La2MnAs2S (space group Pmmn) | DFT (r2SCAN) | E_f: -1.62 eV/atom
PrAlO3 (space group R-3c) | DFT (r2SCAN) | density: 6.69 g/cm³ | energy relative to competing phases: -98 meV/atom
NiCuAl3 intermetallic (space group P3m1) | DFT (r2SCAN) | minimum optical phonon frequency ω_min at the Γ point (imaginary modes negative): 170.3 cm-1
ordered Mg0.5Zn0.5O (space group R3m), +2.25% axial strain in the [11-20] direction | PBEsol on HSE06 bands with spin–orbit coupling | electron mobility (directional average, 300 K): 203.9 cm2/V·s | μn (∥ stress, 300 K): 215.8 cm2/V·s | average electron mobility perpendicular to the stress at 300 K: 197.9 cm2/V·s
NaPd2AlO6 (space group P-31m) | hybrid DFT (HSE06) | Heyd–Scuseria–Ernzerhof (HSE06) bulk modulus B: 68 GPa | shear modulus (HSE06): 33 GPa | Young's modulus calculated with HSE06: 86 GPa
silver ruthenium niobium oxide Ag2RuNbO6 (space group R-3) | DFT (r2SCAN) | density: 7.22 g/cm³ | energy relative to competing phases: 44 meV/atom | atomisation energy per atom: 4.96 eV/atom | electronic density of states at the Fermi level N(EF): 0.10 per eV per atom
CoFeAlO4 (space group Imma) | r2SCAN+U | net spin moment: 0.29 μB/atom [measured: CoFeAlO4 (spinel, Fd-3m): saturation moment per atom 0.133 μB (0 K)]
La2CBr2 (space group R-3m) | DFT (r2SCAN) | density: 5.10 g/cm³ | atomisation energy per atom: 5.03 eV/atom